First-principles data

Formula & Symmetry & Functional & Relative change in ρ at one-tenth of the assumed scattering rate [%] \\
\hline
Ru8Rh & I4/mmm & r2SCAN+DMFT at 600 K with a fixed double counting & 85 \\